Calculated properties

1. Bi2Se2S (space group R-3m), p-type carriers: r²SCAN + SOC (remark: The undoped crystal's own electrons and holes change the coefficient by 10 μV/K or more up to 10¹⁸ per cm³ at 300 K, up to 10¹⁹ at 600 K and up to 10²⁰ at 900 K, and the second set's often at heavier doping and lower temperature too. Those values, of which some even have their sign reversed, hang on the gap, and on giving electrons and holes the same relaxation time. r2SCAN usually makes a gap too narrow. HSE06 gives these bands a gap of 0.13 eV) Seebeck coefficient at 900 K (doping 1e+20 per cm³) 248 μV/K, Seebeck coefficient at 900 K (doping 1e+21 per cm³) 136 μV/K
2. Ba2NdNbO6 (space group Fm-3m), electrons in the conduction band: hybrid DFT (HSE06) Seebeck coefficient at 900 K (doping 1e+18 per cm³) -760 μV/K, Seebeck coefficient at 900 K (doping 1e+19 per cm³) -562 μV/K, Seebeck coefficient at 900 K (doping 1e+20 per cm³) -364 μV/K, Seebeck coefficient at 900 K (doping 1e+21 per cm³) -167 μV/K
3. BaPt (space group P6_3/mmc), p-type carriers: r²SCAN + SOC (remark: The undoped crystal's own electrons and holes change the coefficient by 10 μV/K or more up to 10²¹ per cm³ at 300 K, up to 10²¹ at 600 K and up to 10²¹ at 900 K, and the second set's often at heavier doping and lower temperature too. Those values, of which some even have their sign reversed, hang on the overlap, and on giving electrons and holes the same relaxation time. HSE06 gives these bands no gap) Seebeck coefficient at 900 K (doping 1e+18 per cm³) -15 μV/K, Seebeck coefficient at 900 K (doping 1e+19 per cm³) -14 μV/K, Seebeck coefficient at 900 K (doping 1e+20 per cm³) -11 μV/K, Seebeck coefficient at 900 K (doping 1e+21 per cm³) 28 μV/K
4. Y4N2Te2Se (space group C2/m), electrons in the conduction band: HSE06 + SOC Seebeck coefficient at 900 K (doping 1e+18 per cm³) -574 μV/K, Seebeck coefficient at 900 K (doping 1e+19 per cm³) -469 μV/K, Seebeck coefficient at 900 K (doping 1e+20 per cm³) -273 μV/K, Seebeck coefficient at 900 K (doping 1e+21 per cm³) -75 μV/K
5. ScAlWO6 (space group P-31c), electrons in the conduction band: HSE06 + SOC Seebeck coefficient at 900 K (doping 1e+18 per cm³) -772 μV/K, Seebeck coefficient at 900 K (doping 1e+19 per cm³) -573 μV/K, Seebeck coefficient at 900 K (doping 1e+20 per cm³) -376 μV/K, Seebeck coefficient at 900 K (doping 1e+21 per cm³) -182 μV/K
6. Ba2PtHfO6 (space group Fm-3m), electrons in the conduction band: HSE06 + SOC Seebeck coefficient at 900 K (doping 1e+18 per cm³) -768 μV/K, Seebeck coefficient at 900 K (doping 1e+19 per cm³) -570 μV/K, Seebeck coefficient at 900 K (doping 1e+20 per cm³) -372 μV/K, Seebeck coefficient at 900 K (doping 1e+21 per cm³) -182 μV/K
7. Sm2SCl4 (space group C2/c), p-type carriers: hybrid DFT (HSE06) Seebeck coefficient at 900 K (doping 1e+18 per cm³) 795 μV/K, Seebeck coefficient at 900 K (doping 1e+19 per cm³) 597 μV/K, Seebeck coefficient at 900 K (doping 1e+20 per cm³) 398 μV/K, Seebeck coefficient at 900 K (doping 1e+21 per cm³) 199 μV/K
8. MgGa2SnAs4 (space group I-42m), electrons: HSE06 + SOC Seebeck coefficient at 900 K (doping 1e+18 per cm³) -356 μV/K, Seebeck coefficient at 900 K (doping 1e+19 per cm³) -197 μV/K, Seebeck coefficient at 900 K (doping 1e+20 per cm³) -133 μV/K
9. KTl (space group P6_3/mmc), electrons in the conduction band: r²SCAN + SOC (remark: The undoped crystal's own electrons and holes change the coefficient by 10 μV/K or more up to 10¹⁹ per cm³ at 300 K, up to 10²⁰ at 600 K and up to 10²⁰ at 900 K, and the second set's often at heavier doping and lower temperature too. Those values, of which some even have their sign reversed, hang on the overlap, and on giving electrons and holes the same relaxation time. r2SCAN can close a real gap) Seebeck coefficient at 900 K (doping 1e+18 per cm³) -2 μV/K, Seebeck coefficient at 900 K (doping 1e+19 per cm³) -7 μV/K, Seebeck coefficient at 900 K (doping 1e+20 per cm³) -56 μV/K, Seebeck coefficient at 900 K (doping 1e+21 per cm³) -131 μV/K
10. Ag2Al2Te3Se (space group C2), electrons in the conduction band: r²SCAN + SOC Seebeck coefficient at 900 K (doping 1e+18 per cm³) -410 μV/K, Seebeck coefficient at 900 K (doping 1e+19 per cm³) -222 μV/K, Seebeck coefficient at 900 K (doping 1e+20 per cm³) -101 μV/K
11. HfZrTiNi3PdAs4 (space group Pm), holes: r²SCAN + SOC (remark: The undoped crystal's own electrons and holes change the coefficient by 10 μV/K or more up to 10²⁰ per cm³ at 300 K, up to 10²¹ at 600 K and up to 10²¹ at 900 K, and the second set's often at heavier doping and lower temperature too. Those values, of which some even have their sign reversed, hang on the overlap, and on giving electrons and holes the same relaxation time. r2SCAN can close a real gap. HSE06 gives these bands no gap) Seebeck coefficient at 900 K (doping 1e+18 per cm³) -13 μV/K, Seebeck coefficient at 900 K (doping 1e+19 per cm³) -13 μV/K, Seebeck coefficient at 900 K (doping 1e+20 per cm³) -8 μV/K, Seebeck coefficient at 900 K (doping 1e+21 per cm³) 24 μV/K
12. Cs2ZrSe3 (space group Cmcm), electrons in the conduction band: HSE06 + SOC Seebeck coefficient at 900 K (doping 1e+18 per cm³) -670 μV/K, Seebeck coefficient at 900 K (doping 1e+19 per cm³) -471 μV/K, Seebeck coefficient at 900 K (doping 1e+20 per cm³) -272 μV/K, Seebeck coefficient at 900 K (doping 1e+21 per cm³) -64 μV/K
13. MgZrO3 (space group R3c), p-type carriers: HSE06 + SOC Seebeck coefficient at 900 K (doping 1e+18 per cm³) 920 μV/K, Seebeck coefficient at 900 K (doping 1e+19 per cm³) 721 μV/K, Seebeck coefficient at 900 K (doping 1e+20 per cm³) 523 μV/K, Seebeck coefficient at 900 K (doping 1e+21 per cm³) 324 μV/K
14. TmBi2O4Br (space group P4/mmm), electrons in the conduction band: hybrid DFT (HSE06) Seebeck coefficient at 900 K (doping 1e+18 per cm³) -471 μV/K, Seebeck coefficient at 900 K (doping 1e+19 per cm³) -277 μV/K, Seebeck coefficient at 900 K (doping 1e+20 per cm³) -111 μV/K
15. BaAg2SiSe2S2 (space group C2), electrons in the conduction band: HSE06 + SOC Seebeck coefficient at 900 K (doping 1e+18 per cm³) -490 μV/K, Seebeck coefficient at 900 K (doping 1e+19 per cm³) -298 μV/K, Seebeck coefficient at 900 K (doping 1e+20 per cm³) -146 μV/K
16. MgHfPd2Bi2 (space group I-42d), electrons: HSE06 + SOC Seebeck coefficient at 900 K (doping 1e+18 per cm³) 22 μV/K, Seebeck coefficient at 900 K (doping 1e+19 per cm³) 11 μV/K, Seebeck coefficient at 900 K (doping 1e+20 per cm³) -85 μV/K, Seebeck coefficient at 900 K (doping 1e+21 per cm³) -120 μV/K